| compound | symmetry | functional | phonon entropy at 298 K calculated with r²SCAN+U [J/(mol K)] | minimum phonon frequency over cell-doubling q-points calculated with r2SCAN+U (negative values indicate imaginary modes) [1/cm] | ratio of upper to lower edge of the lowest phonon band gap (r2SCAN+U, 1 if no gap) | r2SCAN+U wavenumber of the highest optical mode at Γ excluding the non-analytical term [1/cm] | lowest phonon frequency ω_min in r2SCAN+U (negative if imaginary, otherwise set to 0) [1/cm] | lowest ω_opt(Γ) (r2SCAN+U, < 0 if imaginary) [1/cm] | observed |
|---|---|---|---|---|---|---|---|---|---|
| CrF3 | #167 | harmonic phonons (r2SCAN+U, with PBE+U's Born charges) | 76.8 | 103 | 1.02 | 643 | 0 | 160 | standard entropy = 94.1 J/(mol K) (hexagonal, 298 K) |
| R-phase BiFeO3 | - | harmonic phonons (r2SCAN+U, with PBE+U's Born charges) | 118.0 | 54 | 1.23 | 654 | 0 | 80 | highest zone-centre phonon = 525 cm⁻¹ (rhombohedral R3c, bulk sample, E mode, Raman spectroscopy) |